Crystal	Symmetry	System	Functional	Remark	Result	measured
AlB2-type ZrB₂	#191	-0.5% biaxial strain in the (10-10) plane	r2SCAN meta-GGA	-	resistivity ρ at 300 K 5.0 μΩ-cm	unstrained ZrB2 (P6/mmm): resistivity 9.2 μΩ cm (298 K)
fluorite-type PtGa₂	-	-1% biaxial strain in the (110) plane	DFT-LDA	-	theoretical energy gap 0.00 eV	unstrained PtGa2 (CaF2 type, Fm-3m): band gap 0 eV (a metal, no gap)
GeSSe	-	sheet	SCAN	doubtful	VBM depth below vacuum 6.35 eV	-
full-Heusler Fe2TiGe	Fm-3m	-	r2SCAN meta-GGA	-	ρ 8.18 g/cm³; atomization energy per atom 4.76 eV/atom	-